| Formula | Space group | Case | Functional | Remark | Result | expt. |
|---|---|---|---|---|---|---|
| Si0.875Ge0.125/Si0.75Ge0.25 on Si0.75Ge0.25(001) | - | - | HSE06 with spin–orbit coupling | - | conduction band lineup (Si0.75Ge0.25 measured from Si0.875Ge0.125) 0.103 eV; valence band lineup (Si0.875Ge0.125 measured from Si0.75Ge0.25) -0.080 eV; theoretical bandgap of Si0.875Ge0.125 0.997 eV; theoretical bandgap of Si0.75Ge0.25 1.020 eV | - |
| In2AgRh | P4/mmm, no. 123 | - | DFT-r2SCAN | - | position of the reflectivity dip 410 nm; reflectance R(λ_dip) 42 % | - |
| Mg6GaAl | P4/mmm | - | SevenNet-l3i5 (machine-learned potential) | - | C44 7.40 GPa; Poisson's ratio (Voigt–Reuss–Hill average) 0.401; longitudinal acoustic velocity (polycrystalline average) 4.704 km s⁻¹; aggregate shear-wave velocity VS 1.909 km s⁻¹; θD from the mean sound velocity 233.9 K | - |
| IrY2As | Amm2, no. 38 | - | DFT-r2SCAN | - | maximum ρλ over the transport axes 184 ×10⁻¹⁶ Ω m² | - |
| NiMg2O3 | C2/m, no. 12 | - | r2SCAN+U and HSE06 | - | highest longitudinal-optic (LO) polar mode frequency 688 1/cm | - |
| A15 Nb3Sb | - | +2.4% biaxial strain in the (110) plane, other dimensions held | DFT-HSE06 | - | theoretical bandgap energy 0.00 eV | unstrained Nb3Sb (A15, Pm-3n): band gap = 0 eV (a metal, no gap) |
| strontium dialuminate | C2/c, no. 15 | N-for-O substitution, site 8f at 0.19 0.45 0.1 | r2SCAN with HSE06 band edges | - | unpaired electron number in the q = 0 state 1; unpaired electron number in the q = -1 state 0.00 | - |
| ordered Cs0.75Na0.25Te | Immm, no. 71 | (010) face, 6.5 Å film | DFT-r2SCAN | - | theoretical bandgap energy 1.38 eV | - |
| SnAuAg2Se4 | I-42m, no. 121 | - | r2SCAN+rVV10 | - | Sn 5p PDOS per atom integrated over occupied states 2.0; Se 4p PDOS per atom integrated over occupied states 4.6; occupied Se 4p band centre relative to EF -3.09 eV | - |
| PbCdNa2 | F-43m, no. 216 | - | DFT-r2SCAN | - | Cd 4d partial density of states at the Fermi level per eV per Cd atom 0.003; Pb 6s partial density of states at the Fermi level per eV per Pb atom 0.019; Pb 6p partial density of states at the Fermi level per eV per Pb atom 0.25 | - |
| CdNi4Nd | F-43m, no. 216 | - | DFT-r2SCAN | - | Nd 5d partial density of states at the Fermi level per eV per Nd atom 0.18; Ni 3d partial density of states at the Fermi level per eV per Ni atom 0.53; Cd 4d partial density of states at the Fermi level per eV per Cd atom 0.003 | - |
| ordered W0.5Mo0.5Ni | P4/mmm, no. 123 | Zr-for-W substitution, 1 in 8 | DFT-PBEsol | - | substitutional energy -0.81 eV | - |
| Ag(111) on SrO-ended SrTiO3(001) (cubic perovskite structure) | - | - | r2SCAN+rVV10 | - | interface spacing 2.68 angstrom | - |
| TaCuAg2Te4 | P-42m, no. 111 | - | r2SCAN+rVV10 | - | ρ 6.76 g/cm^3; signed distance to the hull of all other phases (positive above) -4 meV per atom; cohesive energy per atom 3.82 eV/atom | - |
| In5ZnCa | P4/mmm, no. 123 | - | DFT-r2SCAN | - | formation energy per atom -0.23 eV/atom | - |
| MgAmSi2O6 | C2/c | - | DFT-r2SCAN | - | energy above the hull (EAH) 28 meV per atom; cohesive energy per atom 6.09 eV/atom; ρ 5.96 g/cm^3; formation energy E_f calculated with spin–orbit coupling (SOC) -3.025 eV/atom | - |
| magnesium orthogermanate | Fddd, no. 70 | - | DFT-PBEsol | - | compression modulus 118 GPa | Mg2GeO4 (phase not stated): bulk modulus = 179 GPa |
| RhSbS | P213 | - | HSE06+D3 | - | net spin moment 0.00 μB per atom | - |
| YbCaGe2N4 | I-4, no. 82 | - | r2SCAN shifted to the HSE06 gap | - | n(0) 2.31; ion-clamped dielectric constant 5.35; n(589 nm) 2.48; birefringence Δn at long wavelengths 0.083; birefringence (λ = 589 nm) 0.093; threshold energy for direct absorption of 1 per micrometer 2.27 eV | - |
| CaLiN | Pnma, no. 62 | - | DFT-HSE06 | - | theoretical bandgap energy 2.42 eV | - |
| SnAgPdCa | F-43m, no. 216 | - | DFT-r2SCAN | - | nearest-neighbour Ag–Sn distance 2.97 angstrom; nearest-neighbour Ca–Pd distance 2.97 angstrom; nearest-neighbour Pd–Sn distance 2.97 angstrom | - |
| CuLaGe3 | I4mm, no. 107 | - | PET-OMat-S (machine-learned potential) | - | compression modulus 78 GPa | - |
| Zn5Au6 | Immm, no. 71 | - | DFT-r2SCAN | - | CIELAB lightness L* 90; CIELAB red-green coordinate a* 3; CIELAB b* 8; CIELAB chroma 9 | - |
| bixbyite indium sesquioxide | Ia-3, no. 206 | complex of a W-for-In substitution and a Si-for-In substitution | PBE0 | - | association energy (isolated defects minus complex) for Si_In^+1 + W_In^+3 → (Si_In-W_In)^+4 -0.04 eV | - |
| Hf3Co2Ga4 | P-6 | - | DFT-r2SCAN | - | net spin moment 0.00 μB per atom | - |
| Pbam Ca2SnO4(101) on Pna21 MgSiN2(100) | - | - | r2SCAN+rVV10 | - | W_sep 1.66 J m-2; smallest cross-interface atomic separation 1.68 angstrom; interface dipole -1.02 eV | - |
| Al3CuNb2 | P63/mmc, no. 194 | - | LDA (VWN) | - | electronic DOS in a window of about ±0.4 eV centered on the Fermi energy 0.375 states/eV per atom | - |
| NiAs-type niobium monosulfide | - | at 7.5 GPa | HSE12s | - | electronic DOS in a window of about ±0.2 eV centered on the Fermi energy 0.521 states/eV per atom; ⟨vF⟩ 6.813 10⁵ m/s | - |
| trigonal SrZn2P2(10-11) covered by α-Al(100) | - | - | r2SCAN+rVV10 | - | smallest cross-interface atomic separation 2.48 angstrom; interface dipole 0.816 eV | - |
| LaPt2Sn | P63/mmc | 119Sn Mössbauer spectrum | DFT-r2SCAN | - | δ(Sn) relative to CaSnO3 or SnO2 1.55 mm/s; Sn Mössbauer ΔEQ -0.90 mm/s; tin electric field gradient (Vzz) 10.9 ×10²¹ V/m²; Sn quadrupolar asymmetry parameter ηQ 0.00 | - |
| YNbCo2Sb2 | Pmn21 | - | DFT-r2SCAN | - | Y 4d PDOS per atom integrated over occupied states 2.4; occupied Y 4d band center relative to the valence band maximum -2.13 eV; Nb 4d PDOS per atom integrated over occupied states 4.3; occupied Nb 4d band center relative to the valence band maximum -2.25 eV; Co 3d PDOS per atom integrated over occupied states 8.0; occupied Co 3d band center relative to the valence band maximum -1.28 eV | - |
| amorphous Si54Zr25Al21 oxynitride with 51% N | - | - | r2SCAN+rVV10 | a learned potential made the glass; this method failed its lab check; its conductivities tend to be low | harmonic Allen-Feldman heat conductivity at 300 K 0.989 W/(m K); thermal diffusivity (300 K) 0.462 mm²/s | - |